First-principles data

Fe17O24 (Pm); r2SCAN+U; unit cell volume: 451.0 Å³; number of atoms in the cell: 41; volume per atom: 11.00 Å³
GaBSb2 (R3m); MACE-MPA-0 (machine-learned potential); unit cell volume (hexagonal axes, 12 atoms): 284.7 Å³
MgZn2O3 (P3m1); rigid-ion Morse (force field); unit cell volume (6 atoms): 70.82 Å³
AgZn2IrO4 (P-3m1); DFT-r2SCAN; unit cell volume: 100.6 Å³; number of formula units Z: 1; volume per atom: 12.58 Å³
BAs (boron arsenide) (P6_3/mmc); vdW-DF-cx; unit cell volume: 71.76 Å³; number of formula units Z: 2; volume per atom: 17.94 Å³
Na2CdSnSe4 (I-4); r2SCAN+rVV10; unit cell volume: 471.8 Å³; number of formula units Z: 2
Al3B5C (P-62m); DFT-PBE; unit cell volume (9 atoms): 78.57 Å³
AgCuCdGeSe2S2 (C2); vdW-DF2; unit cell volume (Z = 2): 424.5 Å³
CuRh2O4 (I4_1/amd); DFT-r2SCAN; unit cell volume (Z = 4): 304.6 Å³
Sc2S2Te (Immm); DFT-r2SCAN; unit cell volume (Z = 2): 252.5 Å³; volume per atom: 25.25 Å³
CuSO4 (copper sulfate) (P-1); DFT-r2SCAN; unit cell volume: 149.6 Å³; number of atoms in the cell: 12
LuTaO4 (lutetium tantalate) (Cmcm); SevenNet-0 (machine-learned potential); unit cell volume: 383.8 Å³; number of atoms in the cell: 24
Bi2Se3 (R-3c); DFT-r2SCAN; unit cell volume (hexagonal axes, 30 atoms): 944.9 Å³
TlCe2Se6 (Immm); r2SCAN+rVV10; unit cell volume: 509.2 Å³; number of formula units Z: 2; volume per atom: 28.29 Å³
Zr2C (Pnma); PET-OMat-S (machine-learned potential); unit cell volume: 207.5 Å³; number of formula units Z: 4
NaS (sodium disulfide) (F-43m); DFT-PBE; unit cell volume: 254.9 Å³; number of atoms in the cell: 8